First-principles data

- monoclinic Mg$_3$CdHf$_4$Pt$_6$ in Pm: HSE06 cell volume V 261.6 Å³, number of formula units Z 1, volume per atom 18.69 Å³
- palmierite-type Sr$_3$V$_2$O$_8$: PBEsol cell volume V (hexagonal axes) 541.0 Å³, number of atoms in the cell 39
- TlGa4As3S2 in P-4m2: r²SCAN+rVV10 cell volume V (Z = 1) 228.7 Å³, volume per atom 22.87 Å³
- tetragonal GaAlP$_2$ in I-42d: PBE cell volume V 337.8 Å³, number of formula units Z 4, volume per atom 21.11 Å³
- cubic Ni$_3$AgIn$_4$ in Im-3m: r²SCAN cell volume V (16 atoms) 260.9 Å³, volume per atom 16.31 Å³
- LiBaAs in P-6m2: r²SCAN cell volume V (3 atoms) 82.15 Å³, volume per atom 27.38 Å³
- monoclinic Y$_4$PNS$_2$ in P2/m: vdW-DF cell volume V (8 atoms) 165.8 Å³, volume per atom 20.72 Å³
- tetragonal CoRh$_4$ in I4/m: r²SCAN cell volume V 133.3 Å³, number of formula units Z 2
- rhombohedral Na$_3$CePu$_3$S$_8$ in R-3m: r²SCAN+rVV10 cell volume V (hexagonal axes, Z = 3) 1117 Å³
- monoclinic Mg$_2$ZnO$_3$ in C2/m: rigid-ion Morse (force field) cell volume V (24 atoms) 224.8 Å³
- trigonal In$_6$As$_3$Sb$_2$P in P31m: r²SCAN+D3(BJ) cell volume V 355.8 Å³, number of formula units Z 1, volume per atom 29.65 Å³
- tetragonal Zr$_3$Ti$_2$Zn in P4/mmm: PET-OMAD-S (machine-learned potential) cell volume V (6 atoms) 114.4 Å³, volume per atom 19.06 Å³
- LiLuOF2 in P4/nmm: r²SCAN cell volume V 220.4 Å³, number of formula units Z 4, volume per atom 11.02 Å³
- BeO in P42/mnm: PBE cell volume V 58.32 Å³, number of formula units Z 4
- trigonal HfSSe in P3m1: rev-vdW-DF2 cell volume V 70.55 Å³, number of formula units Z 1
- cubic CsBi$_2$ in Fd-3m: LDA cell volume V (24 atoms) 854.6 Å³